{"formula": "triclinic MnZn₂SbO₆", "sg": "P1", "xc": "r²SCAN+U", "electron effective mass for density of states calculations [mₑ]": 5.4, "CB effective density of states at 300 K [cm^-3]": 3.2e+20, "E(next same-spin CB) − E(lowest CB) [eV]": 1.57, "effective mass of a hole (m*_h) [mₑ]": 7.0, "hole DOS effective mass [mₑ]": 10, "effective density of states in the valence band at 300 K [cm^-3]": 8.2e+20}
{"formula": "rhombohedral Sc₂GeAt₂", "sg": "R-3m", "xc": "r²SCAN+rVV10", "electron effective mass for density of states calculations [mₑ]": 2.1, "CB effective density of states at 300 K [cm^-3]": 7.5e+19, "splitting between the lowest and second-lowest conduction bands [eV]": 1.89, "effective mass of a hole (m*_h) [mₑ]": 0.49, "hole DOS effective mass [mₑ]": 1.1, "effective density of states in the valence band at 300 K [cm^-3]": 2.9e+19}